First-principles data

Crystal; Space group; Functional; Remark; Result
Lu₂Os₂I; P6̄m2, hexagonal; DFT (r2SCAN); -; "unit cell volume 129.8 Å³; number of formula units Z 1"
Sn₂GeGa₅; P3m1, trigonal; DFT (r2SCAN); -; "unit cell volume 192.1 Å³; number of atoms in the cell 8"
BiRuO₃; R3c, rhombohedral; DFT (PBE); -; "unit cell volume (hexagonal axes) 370.4 Å³; number of formula units Z 6"
Cu₂CdGeSeSTe₂; Cm, monoclinic; DFT (PBEsol); -; "unit cell volume 388.3 Å³; number of formula units Z 2; volume per atom 24.27 Å³"
Se; C2; PBEsol+D3(BJ); doubtful: it relaxed to a cell whose proportions differ from the given one's by over 8%; unit cell volume (6 atoms) 133.6 Å³
L10 iron platinum; -; PBE0; -; "unit cell volume 28.56 Å³; number of atoms in the cell 2"
La₂YScO₆; P1, triclinic; DFT (PBEsol); -; unit cell volume (20 atoms) 307.1 Å³
BaCa₂Br₆; P3̄1m, trigonal; hybrid DFT (HSE06); -; "unit cell volume 337.1 Å³; number of atoms in the cell 9"
ZrNb3O6; R-3; DFT (PBEsol); -; "unit cell volume (hexagonal axes, Z = 6) 828.2 Å³; volume per atom 13.80 Å³"
Pb₈Ti₈O₂₃; Pm, monoclinic; r2SCAN+U; -; "unit cell volume 520.3 Å³; number of atoms in the cell 39"
SmAu₄Sn₂; I4/mmm, tetragonal; DFT (r2SCAN); -; "unit cell volume (Z = 2) 301.8 Å³; volume per atom 21.56 Å³"
Ba3Sn2GeF18; R32; DFT (r2SCAN); -; "unit cell volume (hexagonal axes, Z = 3) 1244 Å³; volume per atom 17.27 Å³"